Calculated properties

HSE06 with spin–orbit coupling gives hole carriers in orthorhombic KCN (Pmmn, No. 59) a Seebeck coefficient (1e+18 cm⁻³ doping, 900 K) of 823 μV/K, a Seebeck coefficient (1e+19 cm⁻³ doping, 900 K) of 624 μV/K, a Seebeck coefficient (1e+20 cm⁻³ doping, 900 K) of 427 μV/K and a Seebeck coefficient (1e+21 cm⁻³ doping, 900 K) of 235 μV/K.
r2SCAN meta-GGA predicts that BaV2O4(SeO3)2·H2O (P21/c) has a n(Se 4p) per atom summed over filled states of 2.1, an occupied Se 4p band center relative to the valence band maximum of -4.55 eV, a n(O 2p) per atom summed over filled states of 4.8 and an occupied O 2p band center relative to the valence band maximum of -2.51 eV.